DFT results

Crystal  Symmetry  Method  Cell volume V [Å³]  Number of atoms in the cell
cubic ScTiIr$_{4}$  F$\bar{4}$3m  DFT-PBEsol  383.8  24